First-principles data

At the GGA-PBEsol level, Ga₂InP₂Sb (Imm2) shows a volume per atom of 24.3 Å^3/atom. According to r²SCAN+rVV10 with HSE06 band edges, a Cd antisite on the Hg site (Cd_Hg) in ordered Hg₀.₅Cd₀.₅Te (P4̄m2) (under the most favorable growth conditions for the defect) has a charge-state +2 formation energy (EF at the VB maximum) of 0.93 eV and a charge-state 0 formation energy (EF at the VB maximum) of -0.01 eV.